OsSbO4 [P2_1/m, no. 11] by DFT-r2SCAN → magnetic moment 0.00 μB/formula unit
Cs2MgTe2 [P-4m2, no. 115] by r2SCAN+rVV10 → total magnetic moment per formula unit 0.00 Bohr magnetons
CaSbS2Br [C2/m, no. 12] by r2SCAN+rVV10 → magnetic moment 0.00 μB/formula unit
La(NH2)Te [Pnma, no. 62] by r2SCAN+rVV10 → total magnetic moment 0.00 μB/formula unit
Fe2Ni5 [C2/m] by DFT (LDA) (remark: another spin order may be lower) → total spin moment 8.42 μB per formula unit
Tl2AuPSe4 [P2_1/m, no. 11] by r2SCAN+rVV10 → net moment 0.00 μB/formula unit
Cu11Mn13O32 [R3, no. 146] by r2SCAN+U → total spin moment 28.0 μB per formula unit
Ca7MnV8O16 [C2, no. 5] by DFT-HSE06 → net magnetic moment 5.00 μB per formula unit
LaGd5Al6O18 [P321, no. 150] by DFT-r2SCAN (remark: the magnetic order is undecided) → total moment μ_tot 7.00 μB per formula unit
Ag2S [Cmcm, no. 63] by r2SCAN+rVV10 → magnetic moment per formula unit 0.00 μB
Ni(UO2)2(AsO4)2·12H2O [P-1] by r2SCAN+U+rVV10 → magnetic moment 2.00 μB/formula unit
HfCoNiSi2 [I-4m2] by DFT-r2SCAN (remark: other calculations of this phase find no net moment) → total magnetic moment per formula unit 1.19 Bohr magnetons
Zr2NbCN2 [P3m1] by DFT-PBEsol → total spin moment per formula unit 0.00 μB
CaCoSn [P4/nmm, no. 129] by PBEsol+SOC (remark: other calculations of this phase find no net moment) → total magnetic moment per formula unit 0.56 Bohr magnetons
Zn4Sn3ON6 [I-4m2, no. 119] by DFT-r2SCAN → total spin moment 0.00 μB per formula unit
La14MgSn [P4/mmm, no. 123] by DFT-r2SCAN → total magnetic moment per formula unit 0.00 μB
Ti3B2C2 [R-3m, no. 166] by DFT-PBEsol → magnetic moment 0.00 μB/formula unit
KEuCl3 [Cmcm] by r2SCAN+rVV10 (remark: the magnetic order is undecided) → total magnetic moment 7.0 μB per formula unit
LaF [I4_1/amd, no. 141] by r2SCAN+rVV10 → total magnetic moment per formula unit 0.00 Bohr magnetons
Y2SbSe [Pmmn, no. 59] by DFT-r2SCAN → magnetic moment 0.00 μB/formula unit
SrSnSe2 [C2/m] by r2SCAN+rVV10 → total spin moment per formula unit 0.00 μB
In2Pb4Sn [R-3m, no. 166] by r2SCAN+rVV10 → net magnetic moment 0.00 μB/formula unit
Cs6Sc8O15 [C2/m, no. 12] by DFT (LDA) → net moment per formula unit 0.00 μB
Ni2RhPt2 [I4mm] by DFT-r2SCAN → magnetic moment 3.52 μB/formula unit
CeNi2 [Imma, no. 74] by DFT-PBE → total magnetic moment 0.00 μB/formula unit
NiO [R-3m, no. 166] by r2SCANh → magnetic moment 0.00 μB per formula unit
NiCoV4O12 [P1] by r2SCAN+U (remark: the magnetic order is undecided) → total spin moment 5.00 μB per formula unit
In2Ti2Ta2N3 [R-3m, no. 166] by DFT-r2SCAN → net magnetic moment 0.00 μB/formula unit
Li3SmBi2 [P-3m1, no. 164] by DFT-r2SCAN (remark: other calculations of this phase find no net moment) → magnetic moment per formula unit 5.35 μB
Ni2Cu3 [R-3m, no. 166] by DFT-r2SCAN (remark: doubtful; other calculations of this phase find no net moment) → total magnetic moment per formula unit 0.62 Bohr magnetons
BaCu2Cd(CN)4 [P4/mmm] by DFT-r2SCAN → total magnetic moment per formula unit 0.00 Bohr magnetons
CeIn7(BO3)8 [R-3, no. 148] by DFT-r2SCAN (remark: the magnetic order is undecided) → magnetic moment 1.00 μB/formula unit